Computed values

1. ScInSe$_2$ (No. 160): PET-OMAD-S (machine-learned potential) cell volume V (hexagonal axes) 290.5 Å³, number of atoms in the cell 12